| compound | space group | theory | result |
|---|---|---|---|
| Au₃As₂F₁₈ | P2₁/c | r2SCAN+rVV10 | formation energy per atom -1.73 eV atom⁻¹ |
| CuP₁₅ | P1̄ | r2SCAN+rVV10 shifted to the HSE06 gap | static index of refraction (electronic only) 3.31; high-frequency relative permittivity 10.9; 589 nm refractive index 4.03; birefringence in the long-wavelength limit 0.365; birefringence at 589 nm 0.790; absorption threshold for vertical transitions at α = 1 μm⁻¹ 1.90 eV |